Simulation summary

Calculations on β-K2SO4-type Ba$_{2}$SiO$_{4}$ with r2SCAN yield a cell volume V (28 atoms) of 447.7 Å³.
With rev-vdW-DF2, we obtain for RbFrS (space group P$\bar{6}$2m) a unit-cell volume (9 atoms) of 338.4 Å³.
Calculations on PuTl$_{2}$Cl$_{6}$ (space group C2/m) with r2SCAN+rVV10 yield a cell volume (18 atoms) of 523.3 Å³ and a volume per atom of 29.07 Å³.
Calculations on Sr4MgSe5 (space group R-3m) with PBEsol yield a volume of the unit cell (hexagonal axes, 30 atoms) of 830.9 Å³ and a volume per atom of 27.70 Å³.
With PBEsol, we obtain for Al$_{2}$RuMo$_{5}$ (space group P$\bar{4}$m2) a cell volume of 117.6 Å³ and a number of formula units Z of 1.
With PBE, we obtain for In$_{6}$PtPd$_{2}$Rh$_{2}$ (space group P4/mmm) a cell volume of 207.7 Å³ and a number of atoms in the cell of 11.
Calculations on ScCdRbS$_{3}$ (space group P2$_{1}$/m) with r2SCAN+rVV10 yield a unit cell volume of 307.9 Å³ and a number of formula units Z of 2.
With rSCAN, we obtain for NaLaTi2O6 (space group Fm-3m) a unit cell volume (Z = 4) of 465.9 Å³.